{"compound": "YNbO4", "space_group": "No. 13", "method": "SevenNet-l3i5+D3(BJ) (machine-learned potential)", "elastic Debye temperature [K]": 482.6}
{"compound": "Al3BAs3Sb", "space_group": "No. 38", "method": "MACE-MPA-0 (machine-learned potential)", "elastic Debye temperature [K]": 334.6}
{"compound": "Na4Sn2Se3STe2", "space_group": "No. 1", "method": "r2SCAN meta-GGA", "elastic Debye temperature [K]": 134.2}
{"compound": "Ba3SrGa4Si4", "space_group": "No. 187", "method": "PET-OMAD-S (machine-learned potential)", "elastic Debye temperature [K]": 313.5}
{"compound": "Li2AlInSe4", "space_group": "I-4", "method": "HSE06 hybrid DFT", "elastic Debye temperature [K]": 239.8}
{"compound": "SbGaSO6", "space_group": "P312", "method": "DFT (PBEsol)", "elastic Debye temperature [K]": 473.7}
{"compound": "CsNaSe", "space_group": "P-6m2", "method": "HSE06 hybrid DFT", "elastic Debye temperature [K]": 158.1}
{"compound": "MgScZr", "space_group": "No. 107", "method": "DFT (PBEsol)", "elastic Debye temperature [K]": 345.2}
{"compound": "Zn2HgS3", "space_group": "Cmc21", "method": "PET-OMat-S (machine-learned potential)", "elastic Debye temperature [K]": 260.6}
{"compound": "Pt3Ir2Al", "space_group": "Cmmm", "method": "DFT (PBEsol)", "elastic Debye temperature [K]": 319.1}
{"compound": "Ca3BeN2O", "space_group": "No. 123", "method": "HISS", "elastic Debye temperature [K]": 577.8}
{"compound": "KLaSi2O6", "space_group": "No. 225", "method": "LC-ωPBE", "elastic Debye temperature [K]": 838.1}
{"compound": "Ni3Fe", "space_group": "P63/mmc", "method": "EAM (force field)", "elastic Debye temperature [K]": 555.6, "measured": "Ni3Fe (phase not stated): Debye temperature 400 K (calorimetric, approximate value, specific heat)"}
{"compound": "Ca4FeMn2C5", "space_group": "C2/m", "method": "PET-OMat-S (machine-learned potential)", "elastic Debye temperature [K]": 413.0}
{"compound": "MgAg2Te2", "space_group": "P-3m1", "method": "DFT (PBEsol)", "elastic Debye temperature [K]": 205.3}